First-principles data

rVV10 gives XeC₂O₄F₂ (C2/m) (-4.5% equibiaxial strain in (100)) a largest Xe–ligand distance in the first coordination shell of 2.056 Å and a (100) out-of-plane strain of 5.544 %.